Computed values

DFT-r2SCAN run on Li5InO4 [No. 59], (101) slab (remark: on (101), next to Li and O) finished: barrier to splitting gaseous H2 in r2SCAN = 0.27 eV, barrier to splitting adsorbed H2 in r2SCAN = 0.38 eV, transition-state energy for splitting H2 in r2SCAN = 0.27 eV, energy of H2's fragments side by side in r2SCAN = -0.46 eV